Computed values

[DFT-r2SCAN] LiNbGa2(211) surface [P4/mmm]: surface formation energy = 1.59 J/m²
[DFT-r2SCAN] Mg2Ni3Si Laves phase(0001) surface, terminated by half a layer of Si, with Mg beneath: surface formation energy = 1.94 J/m²